orthorhombic BaO6SnZr2 [Pmm2, no. 25] was studied in MACE-MPA-0 (machine-learned potential), where its conventional cell volume (10 atoms) equals 153.7 Å³.
Within MACE-MPA-0 (machine-learned potential), Lu2Ga [I4/mmm] is found to have a conventional cell volume of 146.4 Å³ and a number of formula units Z of 2.
zinc blende magnesium selenide was studied in PBE+D3, where its conventional cell volume equals 212.1 Å³ and its number of formula units Z equals 4.
GeO2 [P6422] was studied in rigid-ion Morse (force field), where its conventional cell volume (9 atoms) equals 153.8 Å³.
monoclinic Ba2O7Ra2 [P2/m, no. 10] was studied in r2SCAN+rVV10, where its conventional cell volume equals 199.5 Å³ and its number of formula units Z equals 1.
LaIrAl2As [I4mm] was studied in PBE, where its conventional cell volume equals 203.8 Å³ and its number of atoms in the cell equals 10.
cubic Ag3CrSe4 [P-43m, no. 215] was studied in PBEsol, where its conventional cell volume equals 224.2 Å³ and its number of atoms in the cell equals 8.
Within SevenNet-0 (machine-learned potential), cubic F8PbSr3 [Pm-3m, no. 221] is found to have a conventional cell volume of 204.6 Å³, a number of atoms in the cell of 12 and a volume per atom of 17.05 Å³.